First-principles data

Within HSE06+SOC, Sb2Te5 (space group C2/m) is found to have a Seebeck coefficient S of the undoped material at 300 K along the principal axis of lowest conductivity of -230 uV/K, a Seebeck coefficient S of the undoped material at 600 K along the principal axis of lowest conductivity of -197 uV/K and a Seebeck coefficient S of the undoped material at 900 K along the principal axis of lowest conductivity of -211 uV/K.
Within r²SCAN, Fe13Si3 (space group Pm-3m) is found to have a magnetisation μ_0M of 2.00 T and a spin polarization at the Fermi level of -51 %.
Within r2SCAN+U, Fe2CrO5 (space group Cmcm) is found to have a VB1–VB2 splitting in the spin channel of the VBM of 0.00 eV.
R-3m Sb(0001) on R-3m Ba3V2O8(0001) was studied in r2SCAN+rVV10 (remark: this method failed a lab check: work of separation), where its work of separation equals 0.233 J/m^2.
Rb4K2Fe2O5 (space group C2/m) was studied in r2SCAN+U, where its second-order elastic constant C46 equals 6.8 GPa.
The 119Sn Mössbauer spectrum of Ba2AuSn (space group P2_1/m) was studied in r²SCAN, where its Sn isomer shift relative to CaSnO3 or SnO2 equals 1.99 mm/s, its quadrupole splitting (QS) at the Sn site equals 1.02 mm/s, its electric field gradient V_zz at Sn equals -12.3 ×10²¹ V/m² and its EFG asymmetry parameter η at the Sn site equals 0.13.
Within r²SCAN, Ca6Ag5Bi (space group Immm) is found to have a N_3d(E_F) of Ca in states/(eV·Ca atom) of 0.46, a N_4d(E_F) of Ag in states/(eV·Ag atom) of 0.023, a N_6s(E_F) of Bi in states/(eV·Bi atom) of 0.017 and a N_6p(E_F) of Bi in states/(eV·Bi atom) of 0.18.
Within r²SCAN, MgAgZnAl (space group F-43m) is found to have an Ag 4d electron count per atom (filled states) of 9.8, a normalized first moment of the occupied Ag 4d projected density of states about E_F of -6.07 eV, a Zn 3d electron count per atom (filled states) of 10, a normalized first moment of the occupied Zn 3d projected density of states about E_F of -8.14 eV, an Al 3p electron count per atom (filled states) of 3.4 and a normalized first moment of the occupied Al 3p projected density of states about E_F of -3.64 eV.